First-principles data

Within PBE+D3(BJ), H₂O (space group C222₁, #20) is found to have a cell volume of 204.6 Å³ and a number of atoms in the cell of 24. Cl₁₀Gd₆Ru (space group P1̄, #2) was studied in r²SCAN+rVV10, where its cell volume (Z = 1) equals 472.9 Å³ and its volume per atom equals 27.82 Å³. Within r²SCAN+U, Ga₂Ni₂O₅ (space group Pmma, #51) is found to have a cell volume of 720.7 Å³ and a number of atoms in the cell of 72. InGaPAs (space group Pm) was studied in r²SCAN, where its cell volume equals 193.4 Å³, its number of formula units Z equals 2 and its volume per atom equals 24.17 Å³. K2HgSnSb2 (space group P3m1) was studied in r²SCAN+rVV10, where its cell volume equals 212.1 Å³ and its number of formula units Z equals 1. AlGaMg (space group Pnma, #62) was studied in r²SCAN, where its cell volume (12 atoms) equals 219.4 Å³. GeSc₂Zn (space group Fm3̄m, #225) was studied in r²SCAN, where its cell volume (Z = 4) equals 292.2 Å³ and its volume per atom equals 18.26 Å³. Within r²SCAN, AlIn₃Sb₄ (space group P4̄3m, #215) is found to have a cell volume (8 atoms) of 269.0 Å³ and a volume per atom of 33.63 Å³. CrIrRu₅Ti (space group Amm2, #38) was studied in r²SCAN, where its cell volume equals 218.3 Å³, its number of atoms in the cell equals 16 and its volume per atom equals 13.64 Å³. Within PBEsol, IrTa₂W₂ (space group I4/mmm, #139) is found to have a cell volume (Z = 2) of 161.5 Å³. Within r²SCAN+rVV10, BaCaO₇V₂ (space group Pnma, #62) is found to have a cell volume of 650.3 Å³, a number of atoms in the cell of 44 and a volume per atom of 14.78 Å³. Within PET-OMAD-S (machine-learned potential), AlRu (space group R-3m) is found to have a cell volume (hexagonal axes) of 78.92 Å³ and a number of atoms in the cell of 6. BiGa₂I₆K (space group R3, #146) was studied in r²SCAN+rVV10, where its cell volume (hexagonal axes) equals 1246 Å³ and its number of formula units Z equals 3. MgS₈Zn₇ (space group P3m1, #156) was studied in MACE-MPA-0 (machine-learned potential), where its cell volume (16 atoms) equals 329.8 Å³. AlF₆MnRb (space group Imma, #74) was studied in r²SCAN+U, where its cell volume equals 526.3 Å³, its number of formula units Z equals 4 and its volume per atom equals 14.62 Å³. L12 Pt₃Sc (space group Pm3̄m, #221) was studied in r²SCAN+D4, where its cell volume (4 atoms) equals 62.40 Å³. Within PBEsol, AgMg₂Pt (space group P4/mmm, #123) is found to have a cell volume of 66.22 Å³ and a number of formula units Z of 1. Within non-SCC DFTB (tight binding), α-cristobalite O₂Si is found to have a cell volume of 162.2 Å³ and a number of formula units Z of 4. Au₂CuTaTe₄ (space group P3₁, #144) was studied in r²SCAN, where its cell volume equals 704.6 Å³ and its number of formula units Z equals 3. Ag₂Na₄Se (space group I4̄2d, #122) was studied in r²SCAN+rVV10, where its cell volume (28 atoms) equals 687.1 Å³ and its volume per atom equals 24.54 Å³. Within r²SCAN, Cu₃NS₄ (space group I4̄2m, #121) is found to have a cell volume of 249.6 Å³ and a number of formula units Z of 2. CaHfZn₂ (space group P4/mmm, #123) was studied in r²SCAN, where its cell volume (4 atoms) equals 81.64 Å³. Within r²SCAN, O₄PuSr (space group C2/m, #12) is found to have a cell volume of 163.3 Å³ and a number of atoms in the cell of 12. Within rVV10, AuBrI₃Sc (space group P1, #1) is found to have a cell volume of 230.1 Å³ and a number of atoms in the cell of 6. Within r²SCAN+rVV10, Be6As3P (space group P42/nmc) is found to have a cell volume of 572.8 Å³ and a number of atoms in the cell of 40. Within r²SCAN, CoGa₃Mo₂ (space group P4₁32, #213) is found to have a cell volume of 326.2 Å³ and a number of atoms in the cell of 24. Within r²SCAN+rVV10, BiPd₈S (space group I4/mmm, #139) is found to have a cell volume (40 atoms) of 650.8 Å³ and a volume per atom of 16.27 Å³. Within PBEsol, AgAl₈Cu₃ (space group C222, #21) is found to have a cell volume of 364.4 Å³ and a number of atoms in the cell of 24. Within r²SCAN+U, CoK₂NpO₆ (space group I4/mmm, #139) is found to have a cell volume of 292.6 Å³ and a number of formula units Z of 2. Ge₂MnZn₂ (space group Imm2, #44) was studied in PET-OMat-S (machine-learned potential), where its cell volume equals 182.7 Å³ and its number of atoms in the cell equals 10. GeLu₂O₂ (space group I4/mmm, #139) was studied in PBEsol, where its cell volume (10 atoms) equals 173.0 Å³ and its volume per atom equals 17.30 Å³. Within PBE+D3, AsBi₅GaIn₅ (space group Pmm2, #25) is found to have a cell volume (Z = 1) of 352.8 Å³.